Calculated properties

La2SeS2 [P-3m1] by r²SCAN+rVV10 -> in-plane (ab) electron effective mass 0.72 m₀, electron effective mass m_e* along the c direction 0.96 m₀
CaPd2F8 [C2/m] by r²SCAN -> m_e* (2° from [001]) 1.1 m₀, electron effective mass at 2° from the normal to the bc plane 32 m₀